Within DFT-r2SCAN, terlinguaite (Hg2OCl) is found to have a unit cell volume of 664.0 Å³ and a number of atoms in the cell of 32.

MgAuGe (F-43m, #216) was studied in DFT-PBE, where its volume of the unit cell (Z = 4) equals 246.7 Å³.